PBEsol predicts that BaLa [P-3m1, #164] (remark: without LO-TO splitting) has a maximum zone-center phonon frequency (no LO-TO splitting) of 99 cm^-1.
HSE06 with spin–orbit coupling predicts that holes in beta-mercury(II) chromate has a peak thermoelectric power factor per relaxation time at 300 K of 12 ×10¹⁰ W/(m K² s), a peak thermoelectric power factor per relaxation time at 600 K of 30 ×10¹⁰ W/(m K² s) and a peak thermoelectric power factor per relaxation time at 900 K of 43 ×10¹⁰ W/(m K² s).